Computed values

Q: What does r2SCAN+rVV10 give for Sc2SiSe5 (space group #12)?
A: The net moment per formula unit is 0.00 μB.